Calculated properties

We ran r2SCAN on Sm₃Cu₄Sn₄ (011) [Immm] and found that its work function φ is 3.84 eV.